Simulation summary

SrAg3In2 (P6_3/mmc) / r²SCAN / computed band gap Eg: 0.0 eV
tetragonal SrZrO3 (I4/mcm) / HSE / computed band gap Eg: 5.2 eV
CrCu7 (Fm-3m) / HISS / computed band gap Eg: 0.0 eV
BeZn3S4 (P-43m), +1.6% uniaxial strain along [001] / N12 / computed band gap Eg: 3.1 eV
YMg14Ga (Amm2) / r²SCAN / computed band gap Eg: 0.0 eV
KRhF5 (Imma) / HSE / computed band gap Eg: 2.7 eV
C8H7N3O2 (P-1) / r2SCAN+rVV10 / computed band gap Eg: 2.9 eV
CsRb4P4 (C2/m) / r2SCAN+rVV10 / computed band gap Eg: 0.1 eV
SrAg2Pd (Cmcm) / LDA / computed band gap Eg: 0.0 eV
Y2CuFeO6 (P2_1/c) / HSE / computed band gap Eg: 1.7 eV
PbTi2O6 (P-31m) / B3LYP / computed band gap Eg: 2.6 eV
AlRhNiZn (Imm2) / HISS / computed band gap Eg: 0.0 eV